r²SCAN+rVV10 gives rhombohedral Ga2O3(0001) on a tetragonal TiAl(101) substrate (remark: an idealized interface; this method failed its lab check) an inverse interfacial capacitance density including ionic relaxation of -0.8 m²/F and an added EOT (electronic + ionic response) of -0.3 Å. r²SCAN+rVV10 predicts that trigonal La2O3(0001) on a fcc Cu(111) substrate (remark: an idealized interface; this method failed its lab check) has an inverse interfacial capacitance density including ionic relaxation of -0.5 m²/F and an added EOT (electronic + ionic response) of -0.2 Å.